First-principles data

Calculations on YLu3W4N12 [C2] with PBEsol yield an alloy formation enthalpy from the C2/c parent compounds YWN3 and LuWN3 of 6.269 meV/atom.